Q: What does r2SCAN+U give for Mn2O7PV [Cm]?
A: The constant-volume heat capacity (Cv, 50 K) is 31 J/(mol K), the constant-volume heat capacity (Cv, 100 K) is 86 J/(mol K), the constant-volume heat capacity (Cv, 200 K) is 155 J/(mol K), the constant-volume heat capacity (Cv, 298 K) is 195 J/(mol K), the constant-volume heat capacity (Cv, 600 K) is 244 J/(mol K) and the constant-volume heat capacity (Cv, 1000 K) is 263 J/(mol K).

Task: estimate the PBEsol+DMFT result for Hf6PdSn [P3].
Answer: electronic specific-heat coefficient γ 15.992 mJ/(mol K²)

Task: estimate the DFT (r2SCAN) result for Al3CuSc2 [R-3m].
Answer: constant-volume heat capacity (Cv, 50 K) 22.2 J/(mol K), constant-volume heat capacity (Cv, 100 K) 73.2 J/(mol K), constant-volume heat capacity (Cv, 200 K) 120.6 J/(mol K), constant-volume heat capacity (Cv, 298 K) 135.0 J/(mol K), constant-volume heat capacity (Cv, 600 K) 145.8 J/(mol K) and constant-volume heat capacity (Cv, 1000 K) 148.2 J/(mol K)

Q: What does PBEsol, harmonic give for MgO2 [Pa-3]?
A: The edge ratio ν_high/ν_low of the lowest-frequency vibrational band gap calculated with PBEsol (1 if no gap opens) is 1.54, the harmonic ZPVE at the GGA-PBEsol level is 77.0 meV/atom, the vibrational entropy at 298 K (PBEsol) is 43.2 J/(mol K) and the harmonic volumetric specific heat at 298 K calculated with PBEsol is 3.16 MJ/(m³·K).

Task: estimate the PBEsol+DMFT result for FeIn5Rh4 [P4/mmm] (keeping the FeCo4In5 lattice).
Answer: electronic specific-heat coefficient γ 20.36 mJ/(mol K²)

Q: What does r2SCAN+rVV10 give for NiTe3TlU [Cmcm]?
A: The energy above the convex hull is 44 meV/atom, the E_coh per atom is 4.06 eV/atom, the DOS at E_F is 0.35 per eV per atom, the bare linear specific-heat coefficient γ_b is 4.92 mJ/(mol K²), the volumetric mass density is 8.17 g/cm3 and the heat of formation with spin-orbit effects included is -0.580 eV/atom.

Task: estimate the r2SCAN+U result for aeschynite-type CrO6WY.
Answer: constant-volume heat capacity (Cv, 50 K) 17.1 J/(mol K), constant-volume heat capacity (Cv, 100 K) 57.6 J/(mol K), constant-volume heat capacity (Cv, 200 K) 126.9 J/(mol K), constant-volume heat capacity (Cv, 298 K) 164.7 J/(mol K), constant-volume heat capacity (Cv, 600 K) 205.2 J/(mol K) and constant-volume heat capacity (Cv, 1000 K) 216.9 J/(mol K)

Task: estimate the PBEsol+DMFT result for Ga2Mn2Si [P-3m1] ((0001) in-plane biaxial strain of -2%).
Answer: electronic specific-heat coefficient γ 52.05 mJ/(mol K²)

Q: What does DFT (r2SCAN) give for Li3Ba2TaN4 [C2/c]?
A: The vibrational entropy at 50 K is 27 J/(mol K), the vibrational entropy at 100 K is 77 J/(mol K), the vibrational entropy at 200 K is 167 J/(mol K), the vibrational entropy at 298 K is 240 J/(mol K), the vibrational entropy at 600 K is 392 J/(mol K) and the vibrational entropy at 1000 K is 514 J/(mol K).

Task: estimate the DFT (r2SCAN) result for BrEuHO [C2/m].
Answer: vibrational entropy at 50 K 21.6 J/(mol K), vibrational entropy at 100 K 50.4 J/(mol K), vibrational entropy at 200 K 92.8 J/(mol K), vibrational entropy at 298 K 122.8 J/(mol K), vibrational entropy at 600 K 181.6 J/(mol K) and vibrational entropy at 1000 K 227.2 J/(mol K)

Task: estimate the r2SCAN+rVV10 result for AsLa6S2Sb3 [C2/m].
Answer: energy above the convex hull 34 meV/atom, E_coh per atom 5.44 eV/atom, DOS at E_F 0.37 per eV per atom, bare linear specific-heat coefficient γ_b 10.4 mJ/(mol K²), volumetric mass density 6.05 g/cm3 and heat of formation with spin-orbit effects included -1.866 eV/atom

Task: estimate the DFT (r2SCAN) result for Ca3LaRh8 [R3m].
Answer: energy above the convex hull 4 meV/atom, E_coh per atom 4.99 eV/atom, DOS at E_F 0.91 per eV per atom, bare linear specific-heat coefficient γ_b 25.8 mJ/(mol K²) and volumetric mass density 8.35 g/cm3